Calculated properties

Within PBEsol+D3(BJ), the (11-20) face of CsLaTe2 (No. 160) (4.7-Å-thick slab) is found to have a calculated smallest valence-to-conduction band gap at the same k-point of 2.289 eV.